compound	symmetry	theory	remark	result
MgPSe3	R-3	HSE06+D3	-	cell volume V (hexagonal axes) 726.1 Å³; number of atoms in the cell 30
W2Re10C7	P-6m2	r2SCAN	-	cell volume V 429.0 Å³; number of atoms in the cell 38
RbHf6Si6Sb4Te2	I4/mmm	r²SCAN+rVV10	-	cell volume V 805.2 Å³; number of formula units Z 2
Na4Br3Cl	Pm-3m, #221	r2SCAN	doubtful: the differences between the cells may be largely numerical noise or rounding	cell volume V 197.3 Å³; number of atoms in the cell 8
antifluorite Rb2S	Fm-3m, #225	MACE-MPA-0 (a learned potential that was trained on PBE), at its own relaxed structure and not DFT's	-	cell volume V 478.3 Å³; number of atoms in the cell 12
InAl4Sb4As	R3m, #160	r²SCAN+rVV10	-	cell volume V (hexagonal axes, 30 atoms) 867.9 Å³
MnAl2B6	R-3m, #166	r2SCAN	-	cell volume V (hexagonal axes, 27 atoms) 227.1 Å³
Y5Ge4	C2/m	PBEsol	-	cell volume V 413.5 Å³; number of atoms in the cell 18
Sn(TeO3)2	Pc, #7	r2SCAN	-	cell volume V (18 atoms) 287.6 Å³
CoNiCuSn	P21/m, #11	PBE	-	cell volume V (8 atoms) 107.8 Å³
B3Sb2P	Cmc21, #36	PET-OMat-S+D3(BJ) (machine-learned potential)	-	cell volume V (Z = 4) 368.6 Å³
CaAu4In5	C2/m, #12	r2SCAN	-	cell volume V (Z = 2) 467.0 Å³
Pa2HfO7	R-3m, #166	r2SCAN	-	cell volume V (hexagonal axes) 381.9 Å³; number of atoms in the cell 30
Li4AuCl5	P-1, #2	r²SCANh	-	cell volume V (20 atoms) 379.2 Å³
Ge6Se5Te	C2/m, #12	BEEF-vdW	-	cell volume V (24 atoms) 599.5 Å³
TbZnSbTe	P3m1, #156	r2SCAN	-	cell volume V (4 atoms) 118.3 Å³; volume per atom 29.57 Å³
Ba3Tc2O7	I4/mmm, #139	r2SCAN	-	cell volume V (Z = 2) 349.0 Å³
RbNdP4O12	P21/c, #14	r2SCAN	-	cell volume V (Z = 4) 1012 Å³
N-melilite La2Si3N4O3	-	r2SCAN	-	cell volume V 311.1 Å³; number of atoms in the cell 24
ZnGe2P2	I41/amd, #141	r2SCAN	-	cell volume V 411.2 Å³; number of formula units Z 4
Sc8Ti9TaB36	R-3m, #166	r2SCAN	-	cell volume V (hexagonal axes) 1484 Å³; number of formula units Z 3
calcio-olivine (Ca2SiO4)	-	r²SCAN+rVV10	-	cell volume V 380.0 Å³; number of atoms in the cell 28; volume per atom 13.57 Å³
UBeSi	P63/mmc, #194	r2SCAN	-	cell volume V 105.4 Å³; number of atoms in the cell 6
TaNbRu	Fmm2, #42	PBEsol	-	cell volume V (Z = 4) 194.3 Å³